DFT results

Pd2P4S5O7 (P1)
functional: r²SCANh
unit cell volume (18 atoms): 297.8 Å³
volume per atom: 16.54 Å³

F6HfZn (No. 14)
functional: r2SCAN meta-GGA
unit cell volume (16 atoms): 238.6 Å³

Li6SiTi (No. 129)
functional: r2SCAN meta-GGA
unit cell volume: 306.4 Å³
number of formula units Z: 2
volume per atom: 19.15 Å³

HfSe (P-6m2)
functional: r2SCAN meta-GGA
unit cell volume: 38.66 Å³
number of atoms in the cell: 2

Cd4SSe3Te2Zn2 (No. 5)
functional: DFT (PBEsol)
unit cell volume (Z = 2): 656.9 Å³

BaFe2N4Ni2 (No. 125)
functional: r2SCAN meta-GGA
unit cell volume: 260.8 Å³
number of atoms in the cell: 18
volume per atom: 14.49 Å³

CsCl-type SiRu (Pm-3m)
functional: CHGNet 0.3.0 (machine-learned potential)
unit cell volume (2 atoms): 25.35 Å³

Al7SiSr2 (No. 115)
functional: r2SCAN meta-GGA
unit cell volume (Z = 1): 220.1 Å³

CoIr2Ru2 (No. 71)
functional: PET-OMat-S (machine-learned potential)
unit cell volume (Z = 2): 135.1 Å³
volume per atom: 13.51 Å³

hcp Al (P63/mmc)
functional: r2SCAN meta-GGA
unit cell volume: 32.08 Å³
number of atoms in the cell: 2

TmNiGa (Pnma)
functional: r2SCAN meta-GGA
unit cell volume (12 atoms): 204.5 Å³

CuLaSiTa (No. 38)
functional: r2SCAN meta-GGA
unit cell volume: 324.6 Å³
number of formula units Z: 4